When CaHfB4C4 in P4/m is calculated with MACE-MPA-0 (machine-learned potential), the cell volume (Z = 1) is 93.64 Å³.

We ran r2SCAN+D4 on C5H8N2BrCl in #63 and found that its cell volume is 784.0 Å³ and its number of atoms in the cell is 68.

When Cd5HgTe6 in #164 is calculated with DFT-PBEsol, the cell volume is 325.0 Å³ and the number of atoms in the cell is 12.

We ran DFT-r2SCAN on Si5O8Br4 in I-4 and found that its cell volume is 834.7 Å³ and its number of atoms in the cell is 34.

When Na6VI8 in #225 is calculated with r2SCAN+U+rVV10, the cell volume is 2029 Å³ and the number of atoms in the cell is 60.

When SiO2 in #141 is calculated with DFT-r2SCAN, the cell volume is 102.4 Å³ and the number of formula units Z is 4.

We ran DFT-r2SCAN on NaTlTiO3 in #15 and found that its cell volume (24 atoms) is 354.0 Å³ and its volume per atom is 14.75 Å³.

We ran DFT-PBEsol on VNb in Cmmm and found that its cell volume (Z = 2) is 61.35 Å³.

We ran SevenNet-l3i5 (machine-learned potential) on LiCu3O2 in R-3m and found that its cell volume (hexagonal axes, 18 atoms) is 234.8 Å³.

When Mn2ZnAs2 in #164 is calculated with revTPSS, the cell volume (Z = 1) is 74.15 Å³ and the volume per atom is 14.83 Å³.

When CaCdZn2O4 in #156 is calculated with MACE-MPA-0 (machine-learned potential), the cell volume is 119.5 Å³ and the number of formula units Z is 1.

We ran r2SCAN+U on GdAg2FeO4 in #164 and found that its cell volume is 119.3 Å³ and its number of formula units Z is 1.